compound, space group, method, remark, result
tetragonal Hf2NbTe, "P4/mmm, #123", r²SCAN, -, volume of the conventional unit cell (4 atoms) 83.24 Å³
SnPbCl2I2, P-1, r²SCAN+rVV10, -, volume of the conventional unit cell (12 atoms) 419.0 Å³; volume per atom 34.92 Å³
orthorhombic Sc2AlN3, "Immm, #71", GGA-PBEsol, -, volume of the conventional unit cell 123.4 Å³; number of formula units Z 2
triclinic C32H36N2O4S2, "P-1, #2", r²SCAN+rVV10, -, volume of the conventional unit cell 693.1 Å³; number of atoms in the cell 76
orthorhombic Cu2O, "Cmcm, #63", r²SCAN, -, volume of the conventional unit cell 156.8 Å³; number of atoms in the cell 12; volume per atom 13.07 Å³
orthorhombic SrCuSi2, "Cmcm, #63", HSE06, -, volume of the conventional unit cell (16 atoms) 308.0 Å³; volume per atom 19.25 Å³
PdAs2, C2/c, optB88-vdW, -, volume of the conventional unit cell (12 atoms) 247.8 Å³
orthorhombic MnFe5GeGa, "Amm2, #38", HSE06, doubtful, volume of the conventional unit cell 216.5 Å³; number of atoms in the cell 16
PbCrO4, Cmmm, MACE-MPA-0 (machine-learned potential), -, volume of the conventional unit cell (Z = 2) 146.5 Å³
monoclinic V2Ni3Pd4, "C2/m, #12", r²SCAN, -, volume of the conventional unit cell 233.6 Å³; number of atoms in the cell 18; volume per atom 12.98 Å³
tetragonal RbI2, "I4/mmm, #139", optB88-vdW, -, volume of the conventional unit cell (12 atoms) 577.2 Å³; volume per atom 48.10 Å³
cubic TiO2, "Fd-3m, #227", MACE-MPA-0 (machine-learned potential), -, volume of the conventional unit cell (Z = 8) 596.9 Å³
tetragonal Sr2NiRuO6, "I4/m, #87", r²SCAN+U, -, volume of the conventional unit cell 240.2 Å³; number of formula units Z 2
Pb3ZnSnTe5, R3m, PET-OMAD-S (machine-learned potential), -, volume of the conventional unit cell (hexagonal axes) 917.0 Å³; number of formula units Z 3
tetragonal ordered TiMoGe0.5Si0.5, "P4mm, #99", r²SCAN, -, volume of the conventional unit cell (6 atoms) 94.16 Å³; volume per atom 15.69 Å³
K2HoScS4, P2/m, r²SCAN, -, volume of the conventional unit cell (8 atoms) 194.3 Å³; volume per atom 24.29 Å³
α-quartz SiO2, P3221, PET-OMAD-S (machine-learned potential), -, volume of the conventional unit cell (Z = 3) 116.0 Å³
orthorhombic Be3SeS2, "Pmn21, #31", HSE06, -, volume of the conventional unit cell 364.3 Å³; number of atoms in the cell 24
Fe2Co2Ni5Au3, Cm, EAM (force field), -, volume of the conventional unit cell (24 atoms) 301.3 Å³; volume per atom 12.55 Å³
cubic NiCu2Pt, "F-43m, #216", GGA-PBE, -, volume of the conventional unit cell 205.4 Å³; number of formula units Z 4
Ca3SnPb2Hg3O6Cl6, Cm, HSE06, -, volume of the conventional unit cell 879.9 Å³; number of formula units Z 2
rhombohedral RuCo5Ni, "R3m, #160", PET-OMat-S (machine-learned potential), -, volume of the conventional unit cell (hexagonal axes) 240.0 Å³; number of formula units Z 3; volume per atom 11.43 Å³
cubic perovskite CsMgF3, -, GGA-PBE, -, volume of the conventional unit cell (5 atoms) 76.81 Å³; volume per atom 15.36 Å³
cubic SnTe, -, vdW-DF-cx, -, volume of the conventional unit cell 251.9 Å³; number of atoms in the cell 8